DFT results

compound & symmetry & system & functional & remark & net magnetic moment μ [μ_B/atom] \\
\hline
RuCr3Mo2Mn2 & Pmmm & at p = 9 GPa & PBEsol & - & 0.31 \\
Cu3NiRuCo2 & Fmm2 & 40% unlike-species pairs, I4mm ordering & r²SCAN & - & 0.65 \\
V3TeSe5 & Cm & at the lattice parameters of Ta3TeSe5 & rVV10 & - & 0.36 \\
Cr5NiTe8 & P2/m & - & PBEsol & - & 1.02 \\
Pb13Pd4Ca3 & Pmma & - & r²SCAN & - & 0.00 \\
Ni2Pt7 & P-31m & at p = 2.5 GPa & PBEsol & - & 0.35 \\
Sr3CrB3O9 & R-3 & - & r²SCAN+U & - & 0.19 \\
Sn4Fe3V3 & P4/mmm & - & r²SCAN & - & 0.65 \\
Ca24Mg7AuO32 & C2/m & - & PBE0 & the magnetic order is undecided & 0.02 \\
AmGa4BaO8 & Imm2 & - & r²SCAN & - & 0.00 \\
Ti3Pr2O8I2 & Pbcn & - & r²SCAN & 4f moments left out & 0.00 \\
ZnIrFe2 & P4/mmm & - & HSE06 & - & 1.66 \\
Mo2S3 & P21/m & - & r²SCAN & - & 0.03 \\
TiCoLa2O6 & P21/c & - & r²SCAN+U & - & 0.00 \\
HfTi4InGaC3 & R3m & - & r²SCAN & - & 0.00 \\
Mn2GeSe4 & I-42m & - & PBEsol+SOC & - & 0.00 \\
SnAgMn2Se4 & I-42m & - & r²SCAN & doubtful & 0.00 \\
FeCuPb2Sr2O6 & Pnc2 & - & r²SCAN+U & - & 0.00 \\
Pt4Co2Mn3Fe & Amm2 & - & PBEsol & not the ground state & 1.68 \\
ThTlF5 & P21/c & - & r²SCAN & - & 0.00 \\
BaNi3Au2 & P6/mmm & - & r²SCAN & - & 0.21 \\
Rh4Fe3Cr2 & C2/m & - & r²SCAN & - & 0.48 \\
BaVO3 & Pm-3m & +3% uniaxial strain along [111] & PBEsol & doubtful & 0.06 \\
Pu3PaNa3Te8 & R-3m & - & r²SCAN+rVV10 & - & 0.00 \\